Calculated properties

Compound  Symmetry  Functional  Result
La4IrIn3  P4/mmm  DFT (r2SCAN)  resistivity times mean free path along worst axis 36.9 ×10⁻¹⁶ Ω m²; spin polarisation of current -7 %
GaRh₅Ca₂Ge₂  P4/mbm, #127  DFT (r2SCAN)  resistivity times mean free path along worst axis 52.6 ×10⁻¹⁶ Ω m²